r2SCAN predicts that Fe4CoPt3 (I4/mmm, tetragonal) has an interband contribution to ε_2 at 3 eV of 17 and an interband contribution to ε_2 at 5 eV of 6.7.
r2SCAN gives PrPt4In (F-43m, cubic) an interband contribution to ε_2 at 0.5 eV of 52, an interband contribution to ε_2 at 0.75 eV of 59, an interband contribution to ε_2 at 1 eV of 26, an interband contribution to ε_2 at 1.25 eV of 36, an interband contribution to ε_2 at 1.5 eV of 23 and an interband contribution to ε_2 at 2 eV of 29.
r2SCAN gives TiTa3Mo (Cm, monoclinic) an interband contribution to ε_2 at 0.5 eV of 142, an interband contribution to ε_2 at 0.75 eV of 78, an interband contribution to ε_2 at 1 eV of 48, an interband contribution to ε_2 at 1.25 eV of 28, an interband contribution to ε_2 at 1.5 eV of 20 and an interband contribution to ε_2 at 2 eV of 17.
r2SCAN gives ZrAsS (Immm, orthorhombic) an interband contribution to ε_2 at 0.5 eV of 14, an interband contribution to ε_2 at 0.75 eV of 11, an interband contribution to ε_2 at 1 eV of 9.0, an interband contribution to ε_2 at 1.25 eV of 7.8, an interband contribution to ε_2 at 1.5 eV of 8.3 and an interband contribution to ε_2 at 2 eV of 21.